DFT results

LaO(O3) [Pcca] was studied in r2SCAN+rVV10, where its cell volume equals 275.0 Å³ and its number of atoms in the cell equals 20.

Within PBEsol, Li3LaP2 [P-3m1] is found to have a conventional cell volume (6 atoms) of 103.7 Å³.

Within GFN1-xTB (tight binding), Ga5SbP2As4 [R3] is found to have a conventional cell volume (hexagonal axes, 36 atoms) of 858.2 Å³.

BiInS2 [P21/m] was studied in r2SCAN, where its unit cell volume equals 216.1 Å³ and its number of formula units Z equals 2.

Within SevenNet-0 (machine-learned potential), Mo12NiPtGa2 [Fm-3] is found to have a cell volume (Z = 4) of 985.2 Å³.

sodium chloride [P42/mnm] was studied in PBEsol, where its cell volume V equals 245.9 Å³ and its number of atoms in the cell equals 8.

Within r2SCAN+rVV10, SnPd4Te5Se5 [P3m1] is found to have a volume of the unit cell (15 atoms) of 348.6 Å³.

Within PBE, rock-salt SiC [Fm-3m] is found to have a volume of the conventional unit cell of 67.50 Å³ and a number of formula units Z of 4.

Within PBEsol, RbMg4P3 [R-3m] is found to have a conventional cell volume (hexagonal axes) of 568.7 Å³ and a number of formula units Z of 3.

VCr2Mn [I4/mmm] was studied in r2SCAN, where its unit cell volume (16 atoms) equals 211.4 Å³.

α-tin selenide was studied in optB86b-vdW, where its volume of the conventional unit cell equals 216.2 Å³ and its number of atoms in the cell equals 8.

sodium hydrosulfide [P21/m] was studied in LDA, where its volume of the conventional unit cell equals 93.03 Å³ and its number of atoms in the cell equals 6.

BaPrCuS3 [Cmcm] was studied in r2SCAN+rVV10, where its unit cell volume (Z = 4) equals 585.1 Å³.

Li4Ba3Bi4 [Immm] was studied in r2SCAN, where its unit-cell volume equals 675.4 Å³ and its number of atoms in the cell equals 22.

Within PBE+D3(BJ), In2AlTe2S2 [P3m1] is found to have a unit cell volume of 190.8 Å³ and a number of atoms in the cell of 7.

MgTi2Ge2O9 [C2/c] was studied in r2SCAN, where its unit-cell volume (Z = 4) equals 553.3 Å³.

ScZrPd [P4/nmm] was studied in r2SCAN, where its unit cell volume (Z = 2) equals 120.0 Å³.

Within r2SCAN+U, Fr2MoF5 [P4/mmm] is found to have a unit cell volume (Z = 1) of 195.1 Å³ and a volume per atom of 24.39 Å³.

Within PBEsol, RuMo4Ni [P3m1] is found to have a cell volume V of 86.37 Å³ and a number of formula units Z of 1.

Sr2IrZn [R3m] was studied in HSE06, where its conventional cell volume (hexagonal axes) equals 398.3 Å³ and its number of formula units Z equals 3.

WRu3N4 [Pmm2] was studied in PBEsol, where its unit cell volume equals 79.75 Å³ and its number of formula units Z equals 1.

Within r2SCAN, Y6Pd2N [P21/c] is found to have a unit cell volume (18 atoms) of 436.3 Å³ and a volume per atom of 24.24 Å³.

Within r2SCAN+rVV10, Mo2SeS3 [P21/m] is found to have a cell volume of 225.1 Å³ and a number of formula units Z of 2.

Within rigid-ion Morse (force field), baddeleyite (zirconia) is found to have a unit cell volume of 141.6 Å³, a number of formula units Z of 4 and a volume per atom of 11.80 Å³.

Within r2SCAN+rVV10, Ba2La2Zn13 [R-3m] is found to have a unit cell volume (hexagonal axes) of 1046 Å³ and a number of formula units Z of 3.

ordered In0.25Ga0.5Al0.25As [P-4m2] was studied in PBEsol, where its unit cell volume (8 atoms) equals 192.4 Å³ and its volume per atom equals 24.05 Å³.

Within PET-OMat-S (machine-learned potential), NiAu8 [I4/mmm] is found to have a volume of the unit cell (18 atoms) of 309.0 Å³ and a volume per atom of 17.17 Å³.

Within r2SCAN, Sr2ZnSi3 [Fmmm] is found to have a volume of the unit cell of 1110 Å³, a number of formula units Z of 8 and a volume per atom of 23.12 Å³.

Cs2NaI3 [P-3m1] was studied in LAK, where its unit cell volume equals 296.6 Å³ and its number of atoms in the cell equals 6.

Within MACE-MPA-0 (machine-learned potential), Fe3GaSb2 [P6/mmm] is found to have a unit cell volume of 101.4 Å³ and a number of atoms in the cell of 6.

Within r2SCAN+rVV10, YHCl [R-3m] is found to have a unit cell volume (hexagonal axes, Z = 6) of 331.7 Å³.

Within PET-OMAD-S (machine-learned potential), IrPt2 [Immm] is found to have a cell volume (6 atoms) of 88.16 Å³ and a volume per atom of 14.69 Å³.